Simulation summary

## hexagonal Zr9W4B in P6_3/mmc
DFT-LDA results
unit cell volume (28 atoms): 527.2 Å³

## tetragonal GeWO5 in I4mm
MACE-MPA-0 (machine-learned potential) results
unit cell volume (14 atoms): 233.9 Å³